Calculations on electrons in Sn2CaSe3 (space group Immm, orthorhombic) with r2SCAN with spin–orbit coupling (remark: The undoped crystal's own electrons and holes change the coefficient by 10 μV/K or more up to 10¹⁸ per cm³ at 600 K and up to 10¹⁹ at 900 K, and the second set's often at heavier doping and lower temperature too. Those values hang on the gap, and on giving electrons and holes the same relaxation time. r2SCAN usually makes a gap too narrow. HSE06 gives these bands a gap of 0.72 eV) yield a S (900 K, doping 1e+18 cm⁻³) of -143 uV/K, a S (900 K, doping 1e+19 cm⁻³) of -401 uV/K, a S (900 K, doping 1e+20 cm⁻³) of -241 uV/K and a S (900 K, doping 1e+21 cm⁻³) of -95 uV/K.
Calculations on Bi3Ca3Na (space group R3c, rhombohedral) with DFT (PBEsol) yield a theoretical density of 5.90 g/cm3, an energy relative to competing phases of 102 meV per atom and a DOS at E_F of 0.74 per eV per atom.
Calculations on BiLa4Te2S (space group P2/m, monoclinic) with r2SCAN+rVV10 yield a magnitude of C_Q(S) of 0.996 MHz and a highest pure quadrupole resonance frequency of sulfur of 0.498 MHz.
Calculations on SnAu2Mg2 (space group P4/mbm, tetragonal) with DFT (r2SCAN) yield a CIELAB lightness L* of 90, an a* (CIELAB colour) of -1, a CIELAB b* (+ yellow, − blue) of 0.00 and a CIE 1976 a,b chroma of 1.
Calculations on ZnCdGe2Sb4 (space group I-4, tetragonal) (lattice fixed to that of CdZnSn2Sb4) with SevenNet-l3i5 (machine-learned potential) (remark: without LO-TO splitting) yield a maximum zone-center phonon frequency (no LO-TO splitting) of 163 cm-1.
Calculations on Au2PtY (space group I4/mmm, tetragonal) with DFT (r2SCAN) yield a Re(ε) at 633 nm of 2.1 and an optical dielectric constant (imaginary part, 633 nm) of 24.
Calculations on C9H16B10O (space group P-1, triclinic) with r2SCAN+rVV10 yield a formation energy from the elements of -0.1 eV atom⁻¹.
Calculations on ScIn5S9 (space group P63cm) with r2SCAN+rVV10 yield a net magnetic moment μ of 0.0 Bohr magnetons per atom.
With DFT (r2SCAN), we obtain for Sn3NiSr (100) (space group I4mm, tetragonal) (without spin polarization) a work function of 3.8 eV.
With DFT (r2SCAN), we obtain for Zn2CuP2O8 (space group P-1, triclinic) (under biaxial strain of -3.6% in the (100) plane) a net magnetic moment μ of 0.1 Bohr magnetons per atom.
With DFT (PBEsol), we obtain for InCdCrF6 (space group P312, trigonal) a lowest q = 0 optical phonon frequency ν_opt (minus sign if imaginary) of 54.17 cm-1.
Calculations on Pt2CoFe (space group I4/mmm, tetragonal) with DFT (r2SCAN) yield a principal EFG component V_zz at the Fe site of -1.77 ×10²¹ V/m², an iron electric field gradient (EFG) asymmetry parameter of 0.00, a principal EFG component V_zz at the Co site of -4.33 ×10²¹ V/m², a cobalt electric field gradient (EFG) asymmetry parameter of 0.00, a magnitude of C_Q(Co) of 44.0 MHz and a highest pure quadrupole resonance frequency of cobalt of 9.42 MHz.
Calculations on Ir4RhV (space group Cmmm, orthorhombic) with DFT (r2SCAN) yield a resistivity–mean free path product along the worst axis of 12.9 ×10⁻¹⁶ Ω m².
With DFT (r2SCAN), we obtain for the (111) surface of half-Heusler MnIrSb (space group F-43m) (ending in Mn over Ir) a work function of 3.8 eV.
Calculations on Sn2Cd2PSb3 (space group C2, monoclinic) (+2.4% biaxial (001) strain at constant perpendicular cell length) with DFT (r2SCAN) yield a calculated band gap of 0.0 eV.
Calculations on Mn2SO6H2 (space group C2/c, monoclinic) with r2SCAN+U yield a √⟨u²⟩ per Cartesian component for Mn at 0 K of 0.047 Å, a √⟨u²⟩ per Cartesian component for H at 0 K of 0.134 Å, a √⟨u²⟩ per Cartesian component for S at 0 K of 0.043 Å and a √⟨u²⟩ per Cartesian component for O at 0 K of 0.062 Å.
Calculations on CdLaPS (space group R-3m, rhombohedral) with DFT (r2SCAN) yield a calculated direct band gap of 1.063 eV.
Calculations on MnIr6Al5 (space group Cmmm) with DFT (r2SCAN) (remark: metallic, and in good metals electrons carry most of the heat) yield a bulk/shear modulus ratio of 1.85, a longitudinal speed of sound of 5.55 km s⁻¹, a transverse wave speed c_T of 3.11 km s⁻¹, a mean acoustic wave velocity of 3.46 km s⁻¹, a Debye temperature T_D of 432 K and a glass limit of κ_lat of 1.2 W m-1 K-1.
With DFT (r2SCAN), we obtain for Sn2PdSr2O8 (space group C2/m, monoclinic) (temperature: 300 K) a lattice thermal conductivity κ_L of an individual 100 nm crystallite along the a axis of 4.1 W m-1 K-1, a lattice thermal conductivity κ_L of an individual 100 nm crystallite along the b axis of 6.4 W m-1 K-1 and a phonon thermal conductivity in the c direction inside one 100 nm grain of 6.2 W m-1 K-1.
Calculations on OsNa3H7 (space group P4_2/mnm, tetragonal) with DFT (r2SCAN) yield a Na-projected ⟨ω_ph⟩ of 155 cm-1, an Os-projected ⟨ω_ph⟩ of 120 cm-1 and a H-projected ⟨ω_ph⟩ of 1114 cm-1.
Calculations on Ag5(AsO4)Se (space group P4/nmm) with r2SCAN shifted to the HSE06 gap yield a zero-frequency electronic refractive index of 2.46, a high-frequency dielectric constant of 6.07, a refractive index at a wavelength of 589 nm of 2.66, a zero-frequency electronic birefringence Δn(0) of 0.086, a birefringence Δn at 589 nm of 0.121 and a threshold energy for direct absorption of 1 per micrometer of 1.49 eV.
With DFT (PBEsol), we obtain for a (11-20)-oriented surface of platinum monoboride (PtB) (space group P-3m1, trigonal) (d_slab = 9.2 Å) a surface formation energy of 2.1 J/m2.
With r2SCAN with spin–orbit coupling, we obtain for LaAs2P3 (space group P21/m) (remark: The undoped crystal's own electrons and holes change the coefficient by 10 μV/K or more up to 10²⁰ per cm³ at 300 K, up to 10²⁰ at 600 K and up to 10²⁰ at 900 K, and the second set's often at heavier doping and lower temperature too. Those values, of which some even have their sign reversed, hang on the overlap, and on giving electrons and holes the same relaxation time. r2SCAN can close a real gap. HSE06 gives these bands a gap of 0.09 eV) an undoped σ/τ along the least conducting axis at 300 K of 2.1 ×10¹⁸ per Ω m s, an undoped σ/τ along the least conducting axis at 600 K of 3.5 ×10¹⁸ per Ω m s and an undoped σ/τ along the least conducting axis at 900 K of 4.9 ×10¹⁸ per Ω m s.
Calculations on ZrMg7 (space group Fm-3m, cubic) with DFT (r2SCAN) yield a saturation magnetization of 0.080 T and a spin polarisation at the Fermi level of -62 %.